crystal; space group; system; functional; remark; result
RbGaTe2; I4/mcm, No. 140; -; r2SCAN+rVV10; -; "energy above hull 0.0 meV/atom; cohesive energy 3.06 eV/atom; density 5.08 g/cm³; formation energy with spin-orbit coupling -0.840 eV/atom"
cerium arsenate; I4_1/amd, No. 141; -; hybrid DFT (HSE06); -; sizes of the largest moments within atomic spheres (Ce) 0.95 μB
Mg6PdGa2; P-62m, No. 189; -; DFT (r2SCAN); -; bulk modulus 55 GPa
Zr4TaFe5; P4/mmm, No. 123; -; DFT (r2SCAN); -; resistivity times mean free path along worst axis 26.3 ×10⁻¹⁶ Ω m²
Ti2AlSn; P4/mmm, No. 123; neutral Al-on-Sn antisite defect (Al_Sn), 32-atom cell; DFT-PBEsol; -; density of states within about 0.4 eV of the Fermi level 0.791 states/eV per atom
ilmenite-type ZnGeO3; R-3; (0001) surface; the study of adsorption in HSE06+D4 (starting from r2SCAN's structures); at this coverage; adsorption energy of H by HSE06+D4 1.332 eV
Ba2RhHfO6; Fm-3m, No. 225; -; DFT (r2SCAN); -; "absorption of a small sphere in water (400 to 700 nm) 3.6 μm²/μm³; absorption of a small sphere in water (700 to 1350 nm) 0.91 μm²/μm³"
VRh; P2/m; -; PET-OMat-S (machine-learned potential); -; lowest optical phonon at the zone centre (negative if imaginary) 112.1 cm⁻¹
Sr6Rh2Ag; P-31m, No. 162; -; DFT (r2SCAN); -; "field gradient Vzz (Sr) 4.56 ×10²¹ V/m²; field gradient's asymmetry (Sr) 0.60; quadrupole coupling size (Sr) 33.6 MHz; highest NQR line (Sr) 5.44 MHz; field gradient Vzz (Rh) -0.52 ×10²¹ V/m²; field gradient's asymmetry (Rh) 0.00"
CaYPdAg; F-43m; -; DFT (r2SCAN); -; "interband ε2 (3 eV) 5.9; interband ε2 (5 eV) 7.4"
gallium(III) sulfide(1 0 0) slab; Imm2, No. 44; outermost layer Ga2S3, subsurface Ga2S3; DFT (r2SCAN); -; theoretical gap at face 1.95 eV
Pt3Te2(0001) slab; R32, No. 155; 10.6 Å film; hybrid DFT (HSE06); -; work function 5.25 eV
Si(100) [Fd-3m] grown on ZnIn2Se4(100) [I-4]; -; -; r2SCAN+rVV10; -; "work of separation 1.49 J/m²; shortest distance across 2.29 Å; interface dipole -0.83 eV"
Y2TeSe; R3m; -; r2SCAN+rVV10; -; states at the Fermi level 0.098 per eV per atom
Sc2CoNiGa10; P4/mmm, No. 123; -; DFT (r2SCAN); -; "quadrupole coupling size (Ni) 2.92 MHz; highest NQR line (Ni) 1.46 MHz"
Ta6GaSb; Pm-3; -; DFT (r2SCAN); -; "interband ε2 (3 eV) 18; interband ε2 (5 eV) 13"
PbTiWO6; P-31c, No. 163; -; DFT (r2SCAN); -; "mean Bader charge (Pb) 1.58 e; mean Bader charge (Ti) 2.34 e; mean Bader charge (W) 3.13 e; mean Bader charge (O) -1.17 e"
Tb3FeGaS7; P6_3, No. 173; -; r2SCAN and HSE06; -; "strongest infrared line 198 cm-1; strongest infrared line's intensity 1878 km/mol; total infrared intensity 5331 km/mol; highest polar longitudinal frequency 403 cm-1"
LaYPd4Sn2; R-3m; -; DFT (r2SCAN); -; "mean Bader charge (La) 1.58 e; mean Bader charge (Y) 1.74 e; mean Bader charge (Pd) -0.87 e; mean Bader charge (Sn) 0.09 e"
SrAg6In6; Immm, No. 71; -; DFT (r2SCAN); -; "states at the Fermi level per eV per atom of its element (Sr 4d) 0.64; states at the Fermi level per eV per atom of its element (Ag 4d) 0.052; states at the Fermi level per eV per atom of its element (In 5s) 0.072; states at the Fermi level per eV per atom of its element (In 5p) 0.37"
ordered Hf0.5Ti0.5O2; P2/c, No. 13; F incorporated on the O sublattice (F_O), site 4g at 0.24 0.08 0.59; r2SCAN with HSE06 band edges; further charges may be stable; "unpaired electrons (charge +1) 0.00; unpaired electrons (charge 0) 1"
indium phosphate; I-4, No. 82; -; hybrid DFT (HSE06); -; lowest optical phonon at the zone centre (negative if imaginary) 97.74 cm⁻¹
gold(I) nitride; Pm-3m, No. 221; -; HISS; -; lowest optical phonon at the zone centre (negative if imaginary) 41.28 cm⁻¹
YScRh2; P4/mmm, No. 123; -; DFT (r2SCAN); -; "field gradient Vzz (Rh) 0.98 ×10²¹ V/m²; field gradient's asymmetry (Rh) 0.00"